HSE06 + spin-orbit coupling predicts that ordered In0.5Al0.5Se (space group C2/c) has an intrinsic carrier concentration at room temperature of 1.4e+14 cm⁻³, an intrinsic carrier concentration at 600 K of 9.6e+16 cm⁻³ and an intrinsic carrier concentration at 900 K of 1.1e+18 cm⁻³.
r²SCAN + spin-orbit coupling predicts that Mg2CaAs2 (space group P-3m1) has an intrinsic carrier concentration at 900 K of 4.5e+15 cm⁻³.
r²SCAN + spin-orbit coupling predicts that TmP (thulium monophosphide) (space group Fm-3m) (remark: The undoped crystal's own electrons and holes change the coefficient by 10 μV/K or more up to 10²¹ per cm³ at 300 K, up to 10²¹ at 600 K and up to 10²¹ at 900 K, and the second set's often at heavier doping and lower temperature too. Those values, of which some even have their sign reversed, hang on the overlap, and on giving electrons and holes the same relaxation time. r2SCAN can close a real gap. In the DFT code and without spin-orbit coupling, HSE06 gives these bands no gap) has an intrinsic carrier concentration at room temperature of 3.5e+20 cm⁻³, an intrinsic carrier concentration at 600 K of 3.6e+20 cm⁻³ and an intrinsic carrier concentration at 900 K of 3.9e+20 cm⁻³.
HSE06 + spin-orbit coupling gives InHg2AgS4 (space group I-42m) an intrinsic carrier concentration at 600 K of 2.8e+15 cm⁻³ and an intrinsic carrier concentration at 900 K of 1.1e+17 cm⁻³.